Simulation summary

Crystal & Space group & Theory & Result \\
\hline
hexagonal CaIn$_{2}$Sb$_{2}$ & P6$_{3}$/mmc & r2SCAN+rVV10, for the best-conducting or the mean polarisation & interband onset energy (interband ε₂ = 1, best-conducting or average polarisation) 1.06 eV \\
trigonal Sr$_{2}$LuS$_{3}$ & P$\bar{3}$m1 & r2SCAN, for the best-conducting or the mean polarisation & interband onset energy (interband ε₂ = 1, best-conducting or average polarisation) 0.71 eV; E$_{pl}$ of the lowest plasmon mode (best-conducting or average polarization) 1.85 eV \\